DFT results

| Crystal | Symmetry | Functional | Result |
|---|---|---|---|
| Ni-Ir-Be compound NiIrBe3 | I4mm | DFT-r2SCAN | unit cell volume 95.60 Å³; number of formula units Z 2 |
| Cu3Co4O12 | Im-3 | DFT-PBE | volume of the conventional unit cell 359.1 Å³; number of atoms in the cell 38; volume per atom 9.450 Å³ |
| PbSn3Te3Se | Amm2 | SG4 | volume of the conventional unit cell 480.5 Å³; number of atoms in the cell 16 |
| Ni4Fe3Pt | I4/mmm | MACE-MPA-0 (machine-learned potential) | volume of the unit cell 192.0 Å³; number of atoms in the cell 16 |
| Sr-Ag-Au compound SrAg2Au10 | Fmmm | DFT-r2SCAN | unit cell volume 1006 Å³; number of formula units Z 4 |
| LiCa3Zr3TaO12 | P2_1 | DFT-r2SCAN | volume of the unit cell 498.4 Å³; number of atoms in the cell 40 |
| CoSb3 | Im-3 | DFT-r2SCAN | cell volume V (Z = 8) 742.7 Å³ |
| delafossite copper scandium oxide | R-3m | rigid-ion Morse (force field) | unit cell volume (hexagonal axes) 152.7 Å³; number of atoms in the cell 12 |
| ScZrZn2 | Fm-3m | DFT-PBEsol | volume of the conventional unit cell (16 atoms) 285.8 Å³ |
| Pt-Ni-Zn-Hg compound Pt8Ni2ZnHg | I4/mmm | HISS | unit-cell volume 354.7 Å³; number of formula units Z 2 |
| Zr-Cd compound ZrCd2 | Fddd | DFT (LDA) | unit cell volume 495.3 Å³; number of formula units Z 8 |
| C17H22B10 | P-1 | optPBE-vdW | volume of the unit cell 914.7 Å³; number of atoms in the cell 98; volume per atom 9.333 Å³ |